First-principles data

Compound	Space group	System	Method	Dopant acceptor level above the valence-band top [eV]	Defect's deepest level, from the nearer band edge [eV]
GaMgGeN3	P3m1, #156	C(N) center	r²SCAN, against HSE06's band edges	0.52	0.52
Zn2CdMgS4	P-4m2, #115	P(S) center	r²SCAN, against HSE06's band edges	1.35	1.35